At the RPBE level, the (101) surface of Pt3Ge in I4/mcm (remark: on (101), next to Pt) shows a barrier to splitting gaseous CH4 in RPBE of 1.002 eV, a transition-state energy for splitting CH4 in RPBE of 1.00 eV and an energy of CH4's fragments side by side in RPBE of 0.41 eV.